Computed values

Ir1 La1 O3 in Pnma; r2SCAN; Fröhlich α (holes): 1.58; Eb (hole polaron): 64 meV; polaron-renormalised hole mass: 1.9 m_e; effective LO phonon energy ħω_LO: 39 meV
Bi1 Rh1 Se1 in P213; r2SCAN; Fröhlich α (holes): 0.126; Eb (hole polaron): 2.6 meV; polaron-renormalised hole mass: 0.33 m_e; effective LO phonon energy ħω_LO: 20 meV
F6 Ga1 In1 Mg1 in P312; r2SCAN; Fröhlich α (holes): 9.61; effective LO phonon energy ħω_LO: 29 meV
Ba1 La4 O13 Si3 in P63; r2SCAN; Fröhlich α (holes): 8.07; effective LO phonon energy ħω_LO: 45 meV
Sr3CaS4 in Cmmm; r2SCAN+rVV10 and r2SCAN; Fröhlich α (holes): 2.27; Eb (hole polaron): 88 meV; polaron-renormalised hole mass: 1.4 m_e; effective LO phonon energy ħω_LO: 38 meV
ZrNI in R-3m; r2SCAN+rVV10 and r2SCAN; Fröhlich α (holes): 0.960; Eb (hole polaron): 51 meV; polaron-renormalised hole mass: 1.0 m_e; effective LO phonon energy ħω_LO: 53 meV
Cs1 Te3 Tm1 Zn1 in Cmcm; r2SCAN+rVV10 and r2SCAN; Fröhlich α (holes): 1.58; Eb (hole polaron): 26 meV; polaron-renormalised hole mass: 0.57 m_e; effective LO phonon energy ħω_LO: 17 meV
Cu2ZnGeTe2S2 in C2; r2SCAN; Fröhlich α (holes): 0.292; Eb (hole polaron): 8.6 meV; polaron-renormalised hole mass: 0.85 m_e; effective LO phonon energy ħω_LO: 29 meV
Ti2Ru3As2 in R3m; r2SCAN; Fröhlich α (holes): 0.233; Eb (hole polaron): 8.8 meV; polaron-renormalised hole mass: 0.43 m_e; effective LO phonon energy ħω_LO: 38 meV
BaTeF6 in Fdd2; r2SCAN; Fröhlich α (holes): 14.6; effective LO phonon energy ħω_LO: 38 meV
Ag1 Cu2 Se4 V1 in P-42m; r2SCAN; Fröhlich α (holes): 0.214; Eb (hole polaron): 4.4 meV; polaron-renormalised hole mass: 0.76 m_e; effective LO phonon energy ħω_LO: 21 meV
Ga1 O1 P1 Sr1 in P63mc; r2SCAN; Fröhlich α (holes): 1.04; Eb (hole polaron): 48 meV; polaron-renormalised hole mass: 0.80 m_e; effective LO phonon energy ħω_LO: 46 meV
ferroelectric LN; r2SCAN; Fröhlich α (holes): 3.86; Eb (hole polaron): 346 meV; effective LO phonon energy ħω_LO: 85 meV